Simulation summary

Tl2SiSe3 (space group P-1), hole-type charge carriers | r²SCAN with spin–orbit coupling | maximum power factor divided by relaxation time at room temperature 11 ×10¹⁰ W/(m K² s) | maximum power factor divided by relaxation time at 600 K 28 ×10¹⁰ W/(m K² s) | maximum power factor divided by relaxation time at 900 K 39 ×10¹⁰ W/(m K² s)
Pbcn W2C(010) with an I-42m V3S(101) overlayer | r²SCAN+rVV10 | work of separation 5.24 J m-2 | d_min (film–substrate) 1.96 angstrom | contact potential Vc -0.80 eV
ZnMg2O3 (space group Imm2) | DFT (r2SCAN) | net spin moment 0.00 μ_B/atom
Pt5Ca2Si3 (space group Ibam) | DFT (r2SCAN) | bulk resistivity times mean free path along the axis where the product is largest 24.3 ×10⁻¹⁶ Ω m²
P6/mmm ZrB2(0001) with a Fm-3m Pd(111) overlayer, lattice match 2 | r²SCAN+rVV10 | work of separation 5.51 J m-2 | d_min (film–substrate) 2.50 angstrom | contact potential Vc 0.631 eV
NiTl2Cl2F2 (space group C2/m) | r²SCAN+U+rVV10 | Neel temperature 5.3 K | magnetic ordering temperature in the mean-field approximation 20 K | Weiss temperature 15 K | bandwidth of spin-wave excitations 11 meV | max. magnon speed 0.78 km s⁻¹
indium monotelluride (100) surface (space group Fm-3m) | r²SCAN+rVV10 | surface energy 0.38 J m-2
Cu3SnTe4 (space group I-42m) | DFT (LDA) | electronic DOS in a window of about ±0.2 eV centered on the Fermi energy 0.407 states/eV per atom
CdSr2PAs (100) surface (space group Cmc2_1), 8.7 Å thick film | DFT (r2SCAN) | conduction band minimum below the vacuum level 2.96 eV
AlCo2 (space group Cmcm) | DFT (r2SCAN) (remark: metallic, and in good metals electrons carry most of the heat) | Pugh's ratio B/G 1.77 | longitudinal sound velocity 6.55 km s⁻¹ | vt 3.72 km s⁻¹ | vm 4.14 km s⁻¹ | Debye temperature θD 546 K | lower limit of lattice thermal conductivity 1.5 W m⁻¹ K⁻¹
OsKOBr4 (space group C2/m), [001] axis strained uniaxially by -2.4% | r²SCAN+D3(BJ) | longest Br bond length in the first coordination shell 2.522 angstrom | mean transverse strain ε_trans 0.555 %
KAlSiS4 (space group I-4) | hybrid DFT (HSE06) | theoretical minimum direct band gap 5.10 eV | theoretical band gap including spin-orbit coupling 4.99 eV
Al7Au (space group Fm-3m), Zn substitutional on Al (next to 12 Al), 1 of 56 replaced | r²SCAN+rVV10 (remark: doubtful) | electronic DOS in a window of about ±0.4 eV centered on the Fermi energy 0.346 states/eV per atom
Zr3HfO (space group R-3) | DFT (r2SCAN) | average volume per atom 18.9 Å³ per atom
Pd4P (space group I4_1/a) | DFT (r2SCAN) | L* value 79 | a* (CIELAB colour) 6 | CIE 1976 b* coordinate 5 | C*ab 7
SnGaGe2 (space group I-42d) | DFT (r2SCAN) | wavelength of the dip in reflectivity 540 nm | dip reflectance 28 %
lithium tartrate (space group C222_1) | DFT (r2SCAN) (remark: signs depend on the cell's orientation) | d14 coefficient for second-harmonic generation 0.10 pm/V
CrCoF6 (space group P-1) | r²SCAN+U | root-mean-square displacement of Co along one axis at 298 K 0.072 angstrom | root-mean-square displacement of Cr along one axis at 298 K 0.071 angstrom | root-mean-square displacement of F along one axis at 298 K 0.100 angstrom
AuPF6 (space group Fm-3m) | r²SCAN with spin–orbit coupling | valence-band spin splitting 0.00 meV | spin-splitting coefficient αVB 0.00 eV Å | conduction band spin-splitting energy 0.00 meV | SOC-induced spin-splitting parameter α (conduction band) 0.00 eV Å
Ca2SF2 (space group P-3m1) | DFT (r2SCAN) | average volume per atom 17.3 Å³ per atom
GaIn8Ca2 (space group P4/mmm) | DFT (r2SCAN) | second-order elastic constant C11 60.0 GPa | second-order elastic constant C12 27.5 GPa | second-order elastic constant C13 39.7 GPa | second-order elastic constant C33 51.6 GPa | second-order elastic constant C44 9.3 GPa | second-order elastic constant C66 14.6 GPa
ordered SnSe1.5S0.5 (space group R-3m) | r²SCAN+rVV10 | basal-plane hole effective mass 1.0 m_0 | hole effective mass along the c axis 0.70 m_0
Al2CeGe2 (space group P-3m1) | DFT (r2SCAN) | optical absorption per unit volume of a small spherical particle in water between 400 and 700 nm 11 μm²/μm³ | optical absorption per unit volume of a small spherical particle in water between 700 and 1350 nm 7.3 μm²/μm³
Li2ThSnSe4 (space group P2/m) | r²SCAN+rVV10 | electron effective mass 0.82 m_0